Simulation summary

Formula; Symmetry; System; Functional; Longitudinal speed of sound in a polycrystal [km/s]; Transverse speed of sound in a polycrystal [km/s]; Elastic Debye temperature [K]
Mo1 Ta5; Cmmm; -; GGA-PBEsol; 4.381; 2.054; 266.5
Al2 O1 Ti6; Fm-3m; fixed Ti6In2O cell; r²SCAN; 6.692; 3.733; 489.9